Simulation summary

r2SCAN predicts that ordered Mg<sub>0.5</sub>Cd<sub>0.5</sub>Se<sub>0.5</sub>S<sub>0.5</sub> [Pca2<sub>1</sub>] has a V/N of 25.6 Å³/atom. r²SCAN+rVV10 gives C9H9N5O [P-1] an energy above the ground-state hull of 243 meV/atom, a cohesion energy of 4.94 eV atom⁻¹ and a mass per unit volume of 1.55 g/cm³. r²SCAN+rVV10 predicts that GaZnYLaGeAsO<sub>2</sub> [R3m] has a shear modulus of elasticity of 46 GPa and an E-modulus of 118 GPa. r2SCAN predicts that Al<sub>2</sub>Mn<sub>2</sub>LaC [P4/mmm] has a lanthanum electric field gradient (V<sub>zz</sub>) of -4.86 ×10²¹ V/m², a quadrupole asymmetry parameter for lanthanum of 0.00, a size of the La NMR quadrupolar coupling C<sub>Q</sub> of 24.2 MHz, a highest-frequency La NQR line of 5.19 MHz, a manganese electric field gradient (V<sub>zz</sub>) of -5.69 ×10²¹ V/m² and a quadrupole asymmetry parameter for manganese of 0.11. r²SCAN with HSE06 band edges predicts that the Vac<sub>P</sub> defect in CuAu-ordered GaAs<sub>0.5</sub>P<sub>0.5</sub> (remark: further charges may be stable) has a ZPL energy for electron capture by the +1 charge state of 0.96 eV, a Franck–Condon relaxation energy on electron trapping by the +1 charge state of 0.44 eV, an average vibrational quantum for electron capture by a centre of charge +1 of 13 meV, a lower bound to the Huang-Rhys S factor for electron capture at a centre in charge state +1 of 33.4, a classical NMP barrier (e⁻ capture, initial charge state +1) of 0.16 eV and a luminescence peak if a centre of charge +1 captures an electron radiatively of 0.52 eV. r2SCAN gives ordered CdTe<sub>0.875</sub>Se<sub>0.125</sub> [F-43m] an electron-phonon contribution to the band gap temperature coefficient at room temperature (fixed lattice) of -0.26 meV/K, a zero-point vibrational correction to the bandgap without lattice expansion of -40 meV and a fixed-lattice el-ph ΔE<sub>g</sub>(300 K) including ZPR of -104 meV. r2SCAN gives Cu<sub>2</sub>RhZr [I4/mmm] a copper electric field gradient (V<sub>zz</sub>) of -1.66 ×10²¹ V/m², a quadrupole asymmetry parameter for copper of 0.00, a size of the Cu NMR quadrupolar coupling C<sub>Q</sub> of 8.82 MHz and a highest-frequency Cu NQR line of 4.41 MHz. HSE06 gives HfMoB2 [Amm2] an E<sub>f</sub> of -0.79 eV atom⁻¹. r2SCAN predicts that In4P2AsSb [I-4] has a single-crystal elastic constant C13 of 45.24 GPa, a single-crystal elastic constant C33 of 83.68 GPa, a single-crystal elastic constant C44 of 39.47 GPa, a Hill-averaged Poisson ratio of 0.282, an empirically estimated Vickers hardness of 4.477 GPa and an aggregate compressional wave velocity V<sub>P</sub> of 4.326 km/s. r²SCAN+U+rVV10 shifted to the HSE06 gap predicts that Rb3AgCo2Cl8 [P-3m1] has an index of refraction at 589 nm for light polarized perpendicular to the c-axis of 1.71 and an index of refraction for c-polarized light (589 nm) of 1.74. r2SCAN predicts that V2CoGa [P4/mmm] has a largest sphere-integrated spin magnetisation of 1.61 Bohr magnetons. HSE06 gives Pt2Br3F5 [P-1] a calculated lowest direct bandgap of 2.35 eV and a calculated band gap including spin-orbit coupling of 2.31 eV. r2SCAN gives Ta5Mn4Ru [P4/mmm] an Im ε<sub>inter</sub> at ħω = 3 eV of 28 and an Im ε<sub>inter</sub> at ħω = 5 eV of 16. HSE06 predicts that AuRhLa<sub>2</sub>C [P4/mmm] has a calculated bandgap of 0.00 eV. PBEsol predicts that MoHf<sub>2</sub>Ta<sub>2</sub>P<sub>5</sub> [P-6m2] has a V/N of 16.0 Å³/atom. rSCAN gives Hf<sub>3</sub>CdN<sub>4</sub> [Pm-3m] an electronic DOS in a window of about ±0.2 eV centered on the Fermi energy of 0.155 states/eV per atom.